Computed values

At the r2SCAN + spin-orbit coupling level, electrons in Cu2CdSnSeS3 [Cm] (remark: The undoped crystal's own electrons and holes change the coefficient by 10 μV/K or more up to 10¹⁸ per cm³ at 600 K and up to 10¹⁹ at 900 K, and the second set's often at heavier doping and lower temperature too. Those values hang on the gap, and on giving electrons and holes the same relaxation time. r2SCAN usually makes a gap too narrow. HSE06 gives these bands a gap of 0.97 eV) shows a Seebeck coefficient at 600 K (doping 1e+18 per cm³) of -145 μV/K, a Seebeck coefficient at 600 K (doping 1e+19 per cm³) of -123 μV/K and a Seebeck coefficient at 600 K (doping 1e+20 per cm³) of -57 μV/K.
According to HSE06 + spin-orbit coupling, holes in orthorhombic MgBiO₃ [Pnma] has a Seebeck coefficient at 600 K (doping 1e+18 per cm³) of 9 μV/K, a Seebeck coefficient at 600 K (doping 1e+19 per cm³) of 9 μV/K, a Seebeck coefficient at 600 K (doping 1e+20 per cm³) of 15 μV/K and a Seebeck coefficient at 600 K (doping 1e+21 per cm³) of 43 μV/K.
At the r2SCAN + spin-orbit coupling level, holes in trigonal SnBaTeO₆ [P3̄1c] (remark: The holes are so heavy that they may hop rather than move in bands, which the calculation assumes) shows a Seebeck coefficient at 600 K (doping 1e+18 per cm³) of 843 μV/K, a Seebeck coefficient at 600 K (doping 1e+19 per cm³) of 644 μV/K, a Seebeck coefficient at 600 K (doping 1e+20 per cm³) of 446 μV/K and a Seebeck coefficient at 600 K (doping 1e+21 per cm³) of 248 μV/K.
At the r2SCAN + spin-orbit coupling level, holes in soddyite (U₂SiO₈·2H₂O) shows a Seebeck coefficient at 600 K (doping 1e+18 per cm³) of 670 μV/K, a Seebeck coefficient at 600 K (doping 1e+19 per cm³) of 472 μV/K, a Seebeck coefficient at 600 K (doping 1e+20 per cm³) of 277 μV/K and a Seebeck coefficient at 600 K (doping 1e+21 per cm³) of 100 μV/K.
At the r2SCAN + spin-orbit coupling level, holes in Cu3PO4 [I-42m] (remark: The undoped crystal's own electrons and holes change the coefficient by 10 μV/K or more up to 10²¹ per cm³ at 300 K, up to 10²¹ at 600 K and up to 10²¹ at 900 K, and the second set's often at heavier doping and lower temperature too. Those values, of which some even have their sign reversed, hang on the overlap, and on giving electrons and holes the same relaxation time. r2SCAN can close a real gap. HSE06 gives these bands a gap of 1.26 eV) shows a Seebeck coefficient at 600 K (doping 1e+18 per cm³) of -28 μV/K, a Seebeck coefficient at 600 K (doping 1e+19 per cm³) of -28 μV/K, a Seebeck coefficient at 600 K (doping 1e+20 per cm³) of -23 μV/K and a Seebeck coefficient at 600 K (doping 1e+21 per cm³) of 16 μV/K.
According to r2SCAN + spin-orbit coupling, holes in monoclinic VSbO₅ [C2/c] has a Seebeck coefficient at 600 K (doping 1e+18 per cm³) of 782 μV/K, a Seebeck coefficient at 600 K (doping 1e+19 per cm³) of 584 μV/K, a Seebeck coefficient at 600 K (doping 1e+20 per cm³) of 386 μV/K and a Seebeck coefficient at 600 K (doping 1e+21 per cm³) of 188 μV/K.
According to HSE06 + spin-orbit coupling, electrons in rhombohedral Sb₂TeS₂ [R3̄m] has a Seebeck coefficient at 600 K (doping 1e+18 per cm³) of -582 μV/K, a Seebeck coefficient at 600 K (doping 1e+19 per cm³) of -385 μV/K, a Seebeck coefficient at 600 K (doping 1e+20 per cm³) of -200 μV/K and a Seebeck coefficient at 600 K (doping 1e+21 per cm³) of -89 μV/K.
According to HSE06 + spin-orbit coupling, electrons in C10H6CaN4O4 [I41/amd] has a Seebeck coefficient at 600 K (doping 1e+18 per cm³) of -750 μV/K, a Seebeck coefficient at 600 K (doping 1e+19 per cm³) of -552 μV/K, a Seebeck coefficient at 600 K (doping 1e+20 per cm³) of -353 μV/K and a Seebeck coefficient at 600 K (doping 1e+21 per cm³) of -152 μV/K.
At the HSE06 + spin-orbit coupling level, holes in Sr2ZnHfS5 [Cmc21] shows a Seebeck coefficient at 600 K (doping 1e+18 per cm³) of 616 μV/K, a Seebeck coefficient at 600 K (doping 1e+19 per cm³) of 420 μV/K, a Seebeck coefficient at 600 K (doping 1e+20 per cm³) of 235 μV/K and a Seebeck coefficient at 600 K (doping 1e+21 per cm³) of 88 μV/K.
According to r2SCAN + spin-orbit coupling, electrons in tetragonal Ca₄AsNSe [I4mm] has a Seebeck coefficient at 600 K (doping 1e+18 per cm³) of -486 μV/K, a Seebeck coefficient at 600 K (doping 1e+19 per cm³) of -291 μV/K and a Seebeck coefficient at 600 K (doping 1e+20 per cm³) of -121 μV/K.
According to r2SCAN + spin-orbit coupling, holes in TmAgSi [P-62m] (remark: The undoped crystal's own electrons and holes change the coefficient by 10 μV/K or more up to 10²¹ per cm³ at 300 K, up to 10²¹ at 600 K and up to 10²¹ at 900 K, and the second set's often at heavier doping and lower temperature too. Those values, of which some even have their sign reversed, hang on the overlap, and on giving electrons and holes the same relaxation time. r2SCAN can close a real gap. In the DFT code and without spin-orbit coupling, HSE06 gives these bands no gap) has a Seebeck coefficient at 600 K (doping 1e+18 per cm³) of -15 μV/K, a Seebeck coefficient at 600 K (doping 1e+19 per cm³) of -14 μV/K, a Seebeck coefficient at 600 K (doping 1e+20 per cm³) of -10 μV/K and a Seebeck coefficient at 600 K (doping 1e+21 per cm³) of 43 μV/K.
According to r2SCAN + spin-orbit coupling, electrons in antifluorite Na₂Te has a Seebeck coefficient at 600 K (doping 1e+18 per cm³) of -402 μV/K, a Seebeck coefficient at 600 K (doping 1e+19 per cm³) of -212 μV/K and a Seebeck coefficient at 600 K (doping 1e+20 per cm³) of -71 μV/K.